hybrid DFT (HSE06) gives MoPd in Pm-3m (remark: doubtful: it includes the strain energy of another functional's geometry) a ΔHf of 0.58 eV atom⁻¹.

DFT-PBEsol predicts that rhombohedral RuCu₃Al₃ in No. 160 has an electronic density of states near the Fermi level (within about 0.2 eV) of 0.553 states/eV per atom.